* Al4Ga in P-3m1: G0W0@r²SCAN lifetime of electrons at 2 eV by G0W0 13.9 fs, inelastic mean free path of electrons at 2 eV by G0W0 17.2 nm, inelastic mean free path of electrons at 5 eV by G0W0 3.7 nm, lifetime of holes at 2 eV by G0W0 10.9 fs, inelastic mean free path of holes at 2 eV by G0W0 13.3 nm